Computed values

NpAm$_2$O$_6$ [P-3m1]; r2SCAN+U; unscreened plasma frequency 1.98 eV; rms electron group velocity at E$_F$ 1.87 ×10⁵ m/s; ρλ 24.0 ×10⁻¹⁶ Ω m²; plasma frequency along the direction where it is lowest 1.45 eV; maximum plasma frequency 2.19 eV; resistivity × MFP along the best axis 20.2 ×10⁻¹⁶ Ω m²
Ba$_4$Pt$_2$Au [I-42d]; r²SCAN; unscreened plasma frequency 2.57 eV; rms electron group velocity at E$_F$ 4.09 ×10⁵ m/s; ρλ 33.6 ×10⁻¹⁶ Ω m²; plasma frequency along the direction where it is lowest 2.51 eV; maximum plasma frequency 2.59 eV; resistivity × MFP along the best axis 32.8 ×10⁻¹⁶ Ω m²
Zr$_5$RuRh$_2$ [Pbam]; r²SCAN; unscreened plasma frequency 3.13 eV; rms electron group velocity at E$_F$ 2.86 ×10⁵ m/s; ρλ 15.8 ×10⁻¹⁶ Ω m²; plasma frequency along the direction where it is lowest 2.32 eV; maximum plasma frequency 3.58 eV; resistivity × MFP along the best axis 12.7 ×10⁻¹⁶ Ω m²
HfZrAg$_2$Ge$_4$ [P4mm]; r²SCAN; unscreened plasma frequency 4.43 eV; rms electron group velocity at E$_F$ 5.94 ×10⁵ m/s; ρλ 15.9 ×10⁻¹⁶ Ω m²; plasma frequency along the direction where it is lowest 3.59 eV; maximum plasma frequency 4.79 eV; resistivity × MFP along the best axis 14.0 ×10⁻¹⁶ Ω m²
Mg$_2$Hf$_3$Ag$_2$ [Cmmm]; r²SCAN; unscreened plasma frequency 3.62 eV; rms electron group velocity at E$_F$ 3.83 ×10⁵ m/s; ρλ 16.6 ×10⁻¹⁶ Ω m²; plasma frequency along the direction where it is lowest 2.33 eV; maximum plasma frequency 4.28 eV; resistivity × MFP along the best axis 13.0 ×10⁻¹⁶ Ω m²
Pt$_5$Zn$_4$In [P4/mmm]; r²SCAN; unscreened plasma frequency 6.72 eV; rms electron group velocity at E$_F$ 10.9 ×10⁵ m/s; ρλ 12.8 ×10⁻¹⁶ Ω m²; plasma frequency along the direction where it is lowest 6.04 eV; maximum plasma frequency 7.91 eV; resistivity × MFP along the best axis 9.66 ×10⁻¹⁶ Ω m²
Zr$_6$Co$_2$Ag [Immm]; r²SCAN; unscreened plasma frequency 1.71 eV; rms electron group velocity at E$_F$ 1.67 ×10⁵ m/s; ρλ 30.4 ×10⁻¹⁶ Ω m²; plasma frequency along the direction where it is lowest 1.67 eV; maximum plasma frequency 1.77 eV; resistivity × MFP along the best axis 28.6 ×10⁻¹⁶ Ω m²
Ti$_5$NbO$_{12}$ [C2/m]; r2SCAN+U; unscreened plasma frequency 1.69 eV; rms electron group velocity at E$_F$ 1.99 ×10⁵ m/s; ρλ 37.5 ×10⁻¹⁶ Ω m²; plasma frequency along the direction where it is lowest 1.51 eV; maximum plasma frequency 1.79 eV; resistivity × MFP along the best axis 32.9 ×10⁻¹⁶ Ω m²
SrCa$_2$MgRh [P4/mmm]; r²SCAN; unscreened plasma frequency 3.65 eV; rms electron group velocity at E$_F$ 5.17 ×10⁵ m/s; ρλ 20.3 ×10⁻¹⁶ Ω m²; plasma frequency along the direction where it is lowest 3.20 eV; maximum plasma frequency 4.41 eV; resistivity × MFP along the best axis 14.1 ×10⁻¹⁶ Ω m²
LaAg2Al4 [Cmmm]; r²SCAN; unscreened plasma frequency 5.40 eV; rms electron group velocity at E$_F$ 7.50 ×10⁵ m/s; ρλ 13.7 ×10⁻¹⁶ Ω m²; plasma frequency along the direction where it is lowest 3.31 eV; maximum plasma frequency 6.43 eV; resistivity × MFP along the best axis 10.0 ×10⁻¹⁶ Ω m²
Sc$_2$Co$_3$Ge$_4$ [Cmce]; r²SCAN; unscreened plasma frequency 2.22 eV; rms electron group velocity at E$_F$ 2.64 ×10⁵ m/s; ρλ 30.5 ×10⁻¹⁶ Ω m²; plasma frequency along the direction where it is lowest 1.46 eV; maximum plasma frequency 2.79 eV; resistivity × MFP along the best axis 23.4 ×10⁻¹⁶ Ω m²
Mo$_2$Fe$_{21}$B$_6$ [Fm-3m]; r²SCAN; unscreened plasma frequency 2.43 eV; rms electron group velocity at E$_F$ 2.50 ×10⁵ m/s; ρλ 24.1 ×10⁻¹⁶ Ω m²; spin polarisation of the current 63 %
La$_2$RhPdAu [P2$_1$/m]; r²SCAN; unscreened plasma frequency 2.95 eV; rms electron group velocity at E$_F$ 3.35 ×10⁵ m/s; ρλ 20.9 ×10⁻¹⁶ Ω m²; plasma frequency along the direction where it is lowest 2.64 eV; maximum plasma frequency 3.16 eV; resistivity × MFP along the best axis 17.5 ×10⁻¹⁶ Ω m²
WMn$_2$ [P6$_3$/mmc]; r²SCAN; unscreened plasma frequency 1.96 eV; rms electron group velocity at E$_F$ 1.69 ×10⁵ m/s; ρλ 23.4 ×10⁻¹⁶ Ω m²; plasma frequency along the direction where it is lowest 1.82 eV; maximum plasma frequency 2.22 eV; resistivity × MFP along the best axis 20.1 ×10⁻¹⁶ Ω m²
ScNiAs$_2$ [I4/mmm]; r²SCAN; unscreened plasma frequency 4.01 eV; rms electron group velocity at E$_F$ 4.99 ×10⁵ m/s; ρλ 18.3 ×10⁻¹⁶ Ω m²; plasma frequency along the direction where it is lowest 1.90 eV; maximum plasma frequency 4.73 eV; resistivity × MFP along the best axis 13.5 ×10⁻¹⁶ Ω m²
CaLa$_2$Rh$_9$ [R-3m]; r²SCAN; unscreened plasma frequency 3.54 eV; rms electron group velocity at E$_F$ 2.89 ×10⁵ m/s; ρλ 12.6 ×10⁻¹⁶ Ω m²; plasma frequency along the direction where it is lowest 2.76 eV; maximum plasma frequency 3.88 eV; resistivity × MFP along the best axis 11.2 ×10⁻¹⁶ Ω m²